First-principles data

tetragonal AgF₆Zn₂ (No. 136) by r2SCAN → cell volume V 224.3 Å³, number of formula units Z 2
tetragonal KPtZn (No. 129) by r2SCAN → cell volume V (6 atoms) 146.1 Å³, volume per atom 24.35 Å³
TiV3Co4Si4 (Pm) by PET-OMat-S (machine-learned potential) → cell volume V 147.5 Å³, number of atoms in the cell 12
Nb2PtPd (P4/mmm) by r2SCAN-L → cell volume V 65.42 Å³, number of formula units Z 1
tetragonal Pb₅S₄Se (No. 139) by PBEsol → cell volume V 525.2 Å³, number of formula units Z 2
6H-silicon carbide by LDA → cell volume V (Z = 6) 122.9 Å³
rhombohedral barium tellurite (BaTeO₃) (No. 160) by r2SCAN+rVV10 → cell volume V (hexagonal axes, Z = 3) 255.0 Å³
HfTiIr6 (Fm-3m) by PBEsol → cell volume V (32 atoms) 467.4 Å³
monoclinic Co₅Pt₂ (No. 12) by r2SCAN → cell volume V 171.9 Å³, number of formula units Z 2
tetragonal Al₅TaW₂ (No. 123) by PET-MAD-S 1.6 (machine-learned potential) → cell volume V 123.9 Å³, number of formula units Z 1, volume per atom 15.48 Å³
hexagonal AuB₄Ti₃ (No. 187) by r2SCAN → cell volume V 85.84 Å³, number of atoms in the cell 8
cubic perovskite potassium vanadium trifluoride by r2SCAN → cell volume V 70.20 Å³, number of formula units Z 1
orthorhombic Ce₃Cu₄Ge₄ (No. 71) by r2SCAN → cell volume V 415.1 Å³, number of atoms in the cell 22
alpha-SnSe (Pnma) by LDA → cell volume V 204.5 Å³, number of atoms in the cell 8
trigonal COsTa (No. 156) by r2SCAN → cell volume V (Z = 1) 38.70 Å³
tetragonal Na₂S₄SnZn (No. 121) by N12-SX → cell volume V (16 atoms) 395.7 Å³
hexagonal CGeSn₂ (No. 186) by r2SCAN+SOC → cell volume V (8 atoms) 176.0 Å³, volume per atom 22.00 Å³
w-boron arsenide by WC → cell volume V 54.41 Å³, number of atoms in the cell 4
triclinic Ge₆Nb (No. 2) by r2SCAN → cell volume V (70 atoms) 1423 Å³
rhombohedral CsRhS₂ (No. 166) by r2SCAN → cell volume V (hexagonal axes) 269.4 Å³, number of formula units Z 3, volume per atom 22.45 Å³
hexagonal C₂HfSi (No. 186) by PBE → cell volume V (8 atoms) 106.3 Å³
orthorhombic BiCuTe (No. 31) by LDA → cell volume V 146.1 Å³, number of atoms in the cell 6
monoclinic Cu₃KS₂ (No. 12) by revPBE → cell volume V (24 atoms) 459.6 Å³, volume per atom 19.15 Å³
monoclinic CaO₆Sr₂W (No. 14) by optB86b-vdW → cell volume V (Z = 2) 277.2 Å³, volume per atom 13.86 Å³